Calculated properties

Nb8Mn (No. 139)
functional: PBEsol+DMFT
Sommerfeld constant: 30.645 mJ/(mol K²)

Mg5Ag2Ga2 (C2/m)
functional: r2SCAN meta-GGA
energy above hull (E_hull): 75 meV/atom
energy of cohesion: 2.33 eV per atom
density of states at the Fermi energy: 0.26 per eV per atom
Sommerfeld parameter γ from the bare DOS at EF: 5.58 mJ/(mol K²)
ρ_calc: 4.55 g/cm³

MnNi4Ga (No. 12)
functional: r2SCAN meta-GGA
energy above hull (E_hull): 79 meV/atom
energy of cohesion: 4.33 eV per atom
density of states at the Fermi energy: 0.67 per eV per atom
Sommerfeld parameter γ from the bare DOS at EF: 9.48 mJ/(mol K²)
ρ_calc: 8.76 g/cm³

CaMgSe2 (No. 166)
functional: PET-OMAD-S (machine-learned potential)
frequency of the lowest Γ-point optical mode (negative values denote imaginary frequencies): 115.8 cm-1
mean coefficient of linear thermal expansion at T = 300 K: 19.18 ppm/°C
CTE perpendicular to c at 300 K: 19.82 ppm/°C
linear expansion coefficient α∥c at 300 K: 17.89 ppm/°C
mode-averaged Grüneisen parameter at T = 300 K: 1.761
constant-pressure heat capacity at 300 K: 97.64 J/(mol K)

HfNiGa (No. 189)
functional: r2SCAN meta-GGA
energy above hull (E_hull): 0.0 meV/atom
energy of cohesion: 5.29 eV per atom
density of states at the Fermi energy: 0.25 per eV per atom
Sommerfeld parameter γ from the bare DOS at EF: 1.74 mJ/(mol K²)
ρ_calc: 11.2 g/cm³
formation energy per atom including spin-orbit coupling: -0.674 eV per atom

Cr2ZrSbO8 (No. 65)
functional: r2SCAN+U
energy above hull (E_hull): 90 meV/atom
density of states at the Fermi energy: 0.30 per eV per atom
Sommerfeld parameter γ from the bare DOS at EF: 8.4 mJ/(mol K²)
ρ_calc: 5.60 g/cm³
formation energy per atom including spin-orbit coupling: -2.384 eV per atom

Pt3Ga2As (Cmcm)
functional: r2SCAN meta-GGA
energy above hull (E_hull): 71 meV/atom
energy of cohesion: 4.84 eV per atom
density of states at the Fermi energy: 0.39 per eV per atom
Sommerfeld parameter γ from the bare DOS at EF: 5.52 mJ/(mol K²)
ρ_calc: 12.92 g/cm³
formation energy per atom including spin-orbit coupling: -0.544 eV per atom

MgAg2Zn9 (No. 166)
functional: r2SCAN meta-GGA
energy above hull (E_hull): 13 meV/atom
energy of cohesion: 1.78 eV per atom
density of states at the Fermi energy: 0.18 per eV per atom
Sommerfeld parameter γ from the bare DOS at EF: 5.0 mJ/(mol K²)
ρ_calc: 7.49 g/cm³

CsNa2YBi2 (Pbcm)
functional: PET-MAD, harmonic, at constant volume, on a structure that the potential relaxed and DFT didn't
MLIP harmonic CV(298 K): 146.4 J/(mol K)

glassy Hf0.62La0.25Zr0.13O1.12N0.5
functional: r2SCAN+rVV10
remark: a learned potential made the glass
phonon contribution to the entropy at 300 K: 2.66 k_B per atom
zero-point energy: 63.0 meV/atom

RuNi5 (Pmmn), (010) surface, 7.5 Å film
functional: PBEsol+DMFT
Sommerfeld constant: 47.448 mJ/(mol K²)

double perovskite Ba2CoWO6
functional: r2SCAN+U
vibrational contribution to the entropy at 50 K: 18 J/(mol K)
vibrational contribution to the entropy at 100 K: 67 J/(mol K)
vibrational contribution to the entropy at 200 K: 160 J/(mol K)
vibrational contribution to the entropy at 298 K: 235 J/(mol K)
vibrational contribution to the entropy at 600 K: 390 J/(mol K)
vibrational contribution to the entropy at 1000 K: 513 J/(mol K)

Mg2HgTe3 (No. 9)
functional: a learned potential, harmonic, at constant volume, without any electrons' part, on a structure that the potential relaxed and DFT didn't
MLIP harmonic CV(298 K): 142.2 J/(mol K)

trinickel silicide (Ni3Si) (No. 221), ε_biax = -2% in the (110) plane
functional: PBEsol+DMFT
Sommerfeld constant: 6.360 mJ/(mol K²)

glassy HfO2–Ta2O5–ZrO2–La2O3 (77.8 mol% HfO2, 6.7 mol% Ta2O5, 11.1 mol% ZrO2, 4.4 mol% La2O3)
functional: r2SCAN+rVV10
remark: a learned potential made the glass
phonon contribution to the entropy at 300 K: 2.47 k_B per atom
zero-point energy: 67.2 meV/atom

CoPtCuAl5 (P4mm), (110) surface, 6.0 Å film
functional: PBEsol+DMFT
Sommerfeld constant: 13.960 mJ/(mol K²)

Ba3GaO4F (No. 140)
functional: r2SCAN meta-GGA
molar heat capacity at constant volume at 50 K: 60.3 J/(mol K)
molar heat capacity at constant volume at 100 K: 118.8 J/(mol K)
molar heat capacity at constant volume at 200 K: 172.8 J/(mol K)
molar heat capacity at constant volume at 298 K: 195.3 J/(mol K)
molar heat capacity at constant volume at 600 K: 216.0 J/(mol K)
molar heat capacity at constant volume at 1000 K: 221.4 J/(mol K)

Mo6SnGe (No. 200)
functional: r2SCAN meta-GGA
mean coefficient of linear thermal expansion at T = 300 K: 6.523 ppm/°C
mode-averaged Grüneisen parameter at T = 300 K: 1.898
constant-pressure heat capacity at 300 K: 190.64 J/(mol K)
entropy at 298.15 K: 238.16 J/(mol K)

Ca2CuO2F2 (I4/mmm)
functional: r2SCAN meta-GGA
vibrational contribution to the entropy at 50 K: 6.3 J/(mol K)
vibrational contribution to the entropy at 100 K: 32.9 J/(mol K)
vibrational contribution to the entropy at 200 K: 99.4 J/(mol K)
vibrational contribution to the entropy at 298 K: 154.7 J/(mol K)
vibrational contribution to the entropy at 600 K: 266.0 J/(mol K)
vibrational contribution to the entropy at 1000 K: 352.8 J/(mol K)

In3GaBi2 (No. 26)
functional: r2SCAN+rVV10
energy above hull (E_hull): 97 meV/atom
energy of cohesion: 2.61 eV per atom
density of states at the Fermi energy: 0.35 per eV per atom
Sommerfeld parameter γ from the bare DOS at EF: 4.92 mJ/(mol K²)
ρ_calc: 8.36 g/cm³
formation energy per atom including spin-orbit coupling: 0.074 eV per atom

RbCu4Br7 (No. 31)
functional: r2SCAN+rVV10
energy above hull (E_hull): 10 meV/atom
energy of cohesion: 2.98 eV per atom
density of states at the Fermi energy: 0.49 per eV per atom
Sommerfeld parameter γ from the bare DOS at EF: 13.9 mJ/(mol K²)
ρ_calc: 4.64 g/cm³

La13Zn2 (P-1)
functional: r2SCAN meta-GGA
energy above hull (E_hull): 19 meV/atom
energy of cohesion: 3.68 eV per atom
density of states at the Fermi energy: 1.17 per eV per atom
Sommerfeld parameter γ from the bare DOS at EF: 41.5 mJ/(mol K²)
ρ_calc: 6.15 g/cm³

Pd5P2 (C2/c)
functional: r2SCAN meta-GGA
energy above hull (E_hull): 16 meV/atom
energy of cohesion: 4.39 eV per atom
density of states at the Fermi energy: 0.28 per eV per atom
Sommerfeld parameter γ from the bare DOS at EF: 4.62 mJ/(mol K²)
ρ_calc: 9.46 g/cm³

CsCoS2 (No. 71), ε_biax = -0.75% in the (100) plane
functional: PBEsol+DMFT
Sommerfeld constant: 20.324 mJ/(mol K²)

KBa2P (No. 160)
functional: r2SCAN+rVV10
energy above hull (E_hull): 30 meV/atom
energy of cohesion: 2.99 eV per atom
density of states at the Fermi energy: 0.48 per eV per atom
Sommerfeld parameter γ from the bare DOS at EF: 4.52 mJ/(mol K²)
ρ_calc: 2.59 g/cm³

Nb2Re2S5Te3 (No. 156), ε_biax = -2% in the (0001) plane
functional: PBEsol+DMFT
Sommerfeld constant: 23.94 mJ/(mol K²)

potassium hexahydroxoplumbate(IV) (K2Pb(OH)6) (No. 148)
functional: r2SCAN+rVV10, quasi-harmonic to first order, at constant pressure, with the electrons' part, if any
heat capacity at constant pressure at 300 K (r2SCAN): 232 J/(mol K)

CrCo3 (No. 194)
functional: PBEsol+DMFT
Sommerfeld constant: 18.320 mJ/(mol K²)

LaAgAl2 (No. 166)
functional: r2SCAN meta-GGA
energy above hull (E_hull): 17 meV/atom
energy of cohesion: 3.94 eV per atom
density of states at the Fermi energy: 0.51 per eV per atom
Sommerfeld parameter γ from the bare DOS at EF: 4.80 mJ/(mol K²)
ρ_calc: 5.88 g/cm³

La2MnPd3Sn4 (No. 115)
functional: r2SCAN meta-GGA
energy above hull (E_hull): 11 meV/atom
energy of cohesion: 4.42 eV per atom
density of states at the Fermi energy: 0.40 per eV per atom
Sommerfeld parameter γ from the bare DOS at EF: 9.4 mJ/(mol K²)
ρ_calc: 8.14 g/cm³
formation energy per atom including spin-orbit coupling: -0.776 eV per atom

MgMnSb (No. 129)
functional: r2SCAN meta-GGA
energy above hull (E_hull): 34 meV/atom
energy of cohesion: 2.81 eV per atom
density of states at the Fermi energy: 0.34 per eV per atom
Sommerfeld parameter γ from the bare DOS at EF: 2.40 mJ/(mol K²)
ρ_calc: 5.34 g/cm³
formation energy per atom including spin-orbit coupling: -0.311 eV per atom

ReNbS4 (No. 160), cell parameters taken from ReVS4
functional: PBEsol+DMFT
Sommerfeld constant: 11.442 mJ/(mol K²)